DFT results

Formula	Space group	System	Theory	Remark	Result
LiAlGe	F-43m	Mg on Li's site, in the growth that favours it most	r2SCAN with HSE06 band edges	-	E_form at the VBM (q = +1) 0.22 eV; E_form at the VBM (q = 0) 0.62 eV
3R-molybdenum sulfoselenide	-	substitutional nitrogen on the sulfur site, optimal growth conditions for forming the defect	r2SCAN+rVV10 with HSE06 band edges	-	E_form at the VBM (q = 0) 1.77 eV; E_form at the VBM (q = -1) 1.85 eV
Ba2GaGeN	P21/m, monoclinic	substitutional silicon on the gallium site, optimal growth conditions for forming the defect	r2SCAN+rVV10 with HSE06 band edges	further charges may be stable	E_form at the VBM (q = +1) 1.40 eV; E_form at the VBM (q = 0) 1.77 eV
CaAl2SiO6	Cc	Si vacancy, in the growth that favours it most	r2SCAN with HSE06 band edges	further charges may be stable	E_form at the VBM (q = +2) 2.71 eV; E_form at the VBM (q = +1) 3.30 eV; E_form at the VBM (q = 0) 5.08 eV; E_form at the VBM (q = -1) 7.32 eV; E_form at the VBM (q = -2) 9.96 eV; E_form at the VBM (q = -3) 12.97 eV
AlICl6	P21, monoclinic	substitutional selenium on the chlorine site, 2a site (0.31, 0.71, 0.47), in equilibrium with the host's decomposition products	r2SCAN+rVV10 with HSE06 band edges	further charges may be stable	E_form at the VBM (q = 0) 2.82 eV; E_form at the VBM (q = -1) 4.91 eV
fluorite ceric oxide	-	substitutional fluorine on the oxygen site, optimal growth conditions for forming the defect	r2SCAN with HSE06 band edges	further charges may be stable	E_form at the VBM (q = +1) -2.95 eV; E_form at the VBM (q = 0) 0.11 eV
chalcopyrite cadmium tin diarsenide	-	substitutional vanadium on the tin site, optimal growth conditions for forming the defect	r2SCAN+rVV10 with HSE06 band edges	-	E_form at the VBM (q = +1) 1.45 eV; E_form at the VBM (q = 0) 1.35 eV; E_form at the VBM (q = -1) 1.66 eV
BaSm2PtO5	P4/mbm, tetragonal	substitutional zirconium on the samarium site, optimal growth conditions for forming the defect	r2SCAN with HSE06 band edges	-	E_form at the VBM (q = +1) 0.28 eV; E_form at the VBM (q = 0) 2.90 eV; E_form at the VBM (q = -1) 6.62 eV; E_form at the VBM (q = -2) 9.94 eV; E_form at the VBM (q = -3) 13.26 eV
LiAlSi2O6	C2/c	O vacancy, site 8f at 0.13 0.27 0.7, in the growth that favours it most	r2SCAN with HSE06 band edges	further charges may be stable	E_form at the VBM (q = +2) -5.98 eV; E_form at the VBM (q = +1) -1.63 eV; E_form at the VBM (q = 0) 1.63 eV
La3CuSnSe7	P63	Er on La's site, in the growth that favours it most	r2SCAN+rVV10 with HSE06 band edges	further charges may be stable	E_form at the VBM (q = +2) 0.91 eV; E_form at the VBM (q = +1) 0.28 eV; E_form at the VBM (q = 0) 0.34 eV; E_form at the VBM (q = -3) 6.50 eV
BaCuSi2P3	P21/m	Si vacancy, in the growth that favours it most	r2SCAN with HSE06 band edges	further charges may be stable	E_form at the VBM (q = +2) 1.29 eV; E_form at the VBM (q = +1) 1.74 eV; E_form at the VBM (q = 0) 1.89 eV; E_form at the VBM (q = -1) 3.43 eV; E_form at the VBM (q = -2) 4.51 eV; E_form at the VBM (q = -3) 5.81 eV
Ta9VO25	I-4, tetragonal	substitutional fluorine on the oxygen site, 8g site at (0.18, 0.78, 0.01), under growth conditions most favorable to the defect	r2SCAN with HSE06 band edges	further charges may be stable	E_form at the VBM (q = +1) -2.91 eV; E_form at the VBM (q = 0) 0.32 eV
diantimony tritelluride	C2/m, monoclinic	antimony on the tellurium site, Wyckoff position 4i (0.43, 0, 0.14), at the chemical potential limit that most favours the defect	r2SCAN+rVV10 with HSE06 band edges	further charges may be stable	E_form at the VBM (q = +1) 0.35 eV; E_form at the VBM (q = 0) 0.78 eV; E_form at the VBM (q = -1) 1.09 eV
Ca5Ge3O11	P-1, triclinic	substitutional fluorine on the oxygen site, Wyckoff position 2i (0.29, 0.99, 0.1), at the chemical potential limit that most favours the defect	r2SCAN with HSE06 band edges	-	E_form at the VBM (q = +1) -2.22 eV; E_form at the VBM (q = 0) 2.00 eV; E_form at the VBM (q = -1) 5.23 eV
Sr2LaGaO5	Fmmm, orthorhombic	substitutional vanadium on the gallium site, optimal growth conditions for forming the defect	r2SCAN with HSE06 band edges	-	E_form at the VBM (q = +2) -4.34 eV; E_form at the VBM (q = +1) -1.91 eV; E_form at the VBM (q = 0) 1.25 eV; E_form at the VBM (q = -1) 5.24 eV; E_form at the VBM (q = -2) 9.75 eV
AuInS	P21/c, monoclinic	indium on the gold site, optimal growth conditions for forming the defect	r2SCAN with HSE06 band edges	-	E_form at the VBM (q = +2) -0.30 eV; E_form at the VBM (q = +1) 0.62 eV; E_form at the VBM (q = 0) 1.61 eV; E_form at the VBM (q = -1) 3.15 eV; E_form at the VBM (q = -2) 4.81 eV
MgCd3O4	P-43m, cubic	substitutional thulium on the cadmium site, optimal growth conditions for forming the defect	r2SCAN with HSE06 band edges	-	E_form at the VBM (q = +1) -1.89 eV; E_form at the VBM (q = 0) -0.09 eV
orthorhombic YF3	Pnma	O on F's site, site 4c at 0.48 0.25 0.91, in the growth that favours it most	r2SCAN with HSE06 band edges	-	E_form at the VBM (q = 0) 1.59 eV; E_form at the VBM (q = -1) 5.78 eV
K3NaTh2O6	C2/c, monoclinic	substitutional magnesium on the sodium site, optimal growth conditions for forming the defect	r2SCAN with HSE06 band edges	-	E_form at the VBM (q = +1) -1.65 eV
AgCuHgSiS4	I-4, tetragonal	vacant copper site, optimal growth conditions for forming the defect	r2SCAN with HSE06 band edges	-	E_form at the VBM (q = +1) 1.34 eV; E_form at the VBM (q = 0) 0.97 eV; E_form at the VBM (q = -1) 1.03 eV
Cu2MgO4	I41/a, tetragonal	substitutional chlorine on the oxygen site, at the chemical potentials of the host's decomposition phases	r2SCAN with HSE06 band edges	further charges may be stable	E_form at the VBM (q = +1) 1.79 eV; E_form at the VBM (q = 0) 3.79 eV
Ba3HfF10	Cmcm	K on Ba's site, site 4c at 0 0.11 0.25, in the growth that favours it most	r2SCAN with HSE06 band edges	further charges may be stable	E_form at the VBM (q = 0) 0.26 eV; E_form at the VBM (q = -1) 2.83 eV
gamma-magnesium orthogermanate	-	substitutional nitrogen on the oxygen site, optimal growth conditions for forming the defect	r2SCAN with HSE06 band edges	-	E_form at the VBM (q = +1) 1.45 eV; E_form at the VBM (q = 0) 3.15 eV; E_form at the VBM (q = -1) 6.30 eV
T2-MgAl2C2	-	substitutional vanadium on the magnesium site, optimal growth conditions for forming the defect	r2SCAN with HSE06 band edges	-	E_form at the VBM (q = +3) 0.72 eV; E_form at the VBM (q = +2) 0.57 eV; E_form at the VBM (q = +1) 0.68 eV; E_form at the VBM (q = 0) 1.33 eV; E_form at the VBM (q = -1) 4.07 eV; E_form at the VBM (q = -2) 7.10 eV